Simulation summary

TaNb2N3 (space group P4/mmm) / r2SCAN+SOC (remark: doubtful: the cell and its end members may not have kept one structure) / enthalpy of mixing ΔH_mix from the Pm-3m end members NbN and TaN: -3.587 meV per atom